Calculations on C2 Co4 Ru2 Sc1 Zr1 (No. 139) with MS0 (remark: another spin order may be lower) yield a net magnetic moment of 3.07 μB/formula unit.
Calculations on the Fe-Ir-Mn compound FeIrMn$_2$ (No. 225) with PBEsol (remark: another spin order may be lower) yield a total spin moment of 7.04 μB per formula unit.
With r2SCAN, we obtain for Ta5Ga2C3 (R-3m) a total magnetic moment of 0.00 μB per formula unit.
Calculations on the magnesium copper zinc oxide Mg$_3$Cu$_2$ZnO$_6$ (No. 6) with r²SCAN+rVV10 yield a magnetic moment per formula unit of 0.50 μB.
Calculations on the Co-Ag-Cu-Ru compound Co$_4$Ag$_4$Cu$_3$Ru (No. 8) with PBEsol (remark: another spin order may be lower) yield a total magnetic moment of 7.60 μB/formula unit.
Calculations on the gadolinium cadmium chromium sulfide GdCdCrS$_4$ (No. 74) with PBE yield a total magnetic moment per formula unit of 4.00 μB.
With r2SCAN, we obtain for the indium boride InB (No. 4) a total magnetic moment of 0.00 μB/formula unit.
Calculations on the titanium tantalum gallium carbide Ti$_2$Ta$_5$Ga$_3$C$_4$ (No. 166) with r2SCAN yield a net magnetic moment of 0.00 μB per formula unit.
Calculations on CsPO$_3$ (cesium metaphosphate) (No. 57) with r2SCAN yield a total magnetic moment per formula unit of 0.00 Bohr magnetons.
With r²SCAN+U, we obtain for the thallium iron bromide TlFeBr$_3$ (No. 62) a total spin moment per formula unit of 0.00 μB.
Calculations on the manganese niobium iodide MnNbI$_6$ (No. 146) with r²SCAN+U+rVV10 (remark: the magnetic order is undecided) yield a total magnetic moment of 6.0 μB per formula unit.
Calculations on ScTeBr (P21/m) with r²SCAN+D4 yield a magnetic moment of 0.00 μB/formula unit.
With rVV10, we obtain for the manganese cobalt germanide Mn$_2$CoGe (No. 123) a net moment of 5.20 μB/formula unit.
With r²SCAN+D3(BJ), we obtain for VOCl (vanadium(III) oxychloride) (No. 12) (remark: another spin order may be lower) a magnetic moment of 2.00 μB/formula unit.
Calculations on Cs2KU2Si4O14 (P2/m) with r²SCAN+U yield a total magnetic moment of 1.00 μB per formula unit.
With r2SCAN, we obtain for the vanadium silicide VSi$_4$ (No. 21) a magnetic moment per formula unit of 0.00 μB.